{"formula": "SrMn2(P2O7)2", "sg": "P-1, triclinic", "case": "temperature: 600 K", "xc": "r2SCAN+U", "lattice contribution to the thermal conductivity [W m⁻¹ K⁻¹]": 1.8, "kL (no isotope scattering) [W m⁻¹ K⁻¹]": 1.8, "lattice contribution to the thermal conductivity with 100 nm grains [W m⁻¹ K⁻¹]": 1.6, "lattice heat diffusivity [mm²/s]": 0.61, "constant-volume heat capacity [MJ/(m³ K)]": 2.90, "heat-capacity-weighted anharmonic linewidth-to-frequency ratio in percent": 5.0}
{"formula": "WTi2Al3", "sg": "Amm2, orthorhombic", "xc": "PET-OMat-S (machine-learned potential)", "lowest ω_opt(Γ) (< 0 if imaginary) [cm-1]": 137.6}
{"formula": "NaMg4V3O12", "sg": "I-42d", "xc": "DFT-r2SCAN", "electron DOS effective mass [mₑ]": 15, "300 K effective density of conduction-band states NC [cm^-3]": 1.5e+21, "energy separation to the next conduction band [eV]": 0.00, "hole effective mass [mₑ]": 10, "density-of-states mass md* for holes [mₑ]": 12, "NV (300 K) [cm^-3]": 1.1e+21}
{"formula": "Rb4CaCd3Cl12", "sg": "Im-3m", "xc": "r2SCAN+rVV10", "E_hull [meV atom⁻¹]": 24, "cohesive energy (E_coh) [eV atom⁻¹]": 3.27, "D_calc [g/cc]": 3.35}
{"formula": "BaCdAsF", "sg": "P4/nmm, tetragonal", "case": "electrons as charge carriers", "xc": "HSE06+SOC", "300 K Seebeck coefficient when doped to 1e+18 carriers per cubic centimeter [uV/K]": -359, "300 K Seebeck coefficient when doped to 1e+19 carriers per cubic centimeter [uV/K]": -175, "300 K Seebeck coefficient when doped to 1e+20 carriers per cubic centimeter [uV/K]": -56}
{"formula": "P-3m1 ZrSe2(0001) on Fd-3m Si(111)", "xc": "r2SCAN+rVV10", "shortest nearest-neighbour distance across the interface [Å]": 2.37}
{"formula": "Ra3MgTaNbO9", "sg": "P3m1", "xc": "DFT-r2SCAN", "cell volume per atom [Å³ per atom]": 14.3}
{"formula": "interface between TiNi2Ga and 4H-SiC(000-1)", "xc": "r2SCAN with HSE06 band edges", "remark": "this method failed its lab check", "ΦBn [eV]": 1.37, "ΦBp [eV]": 1.77}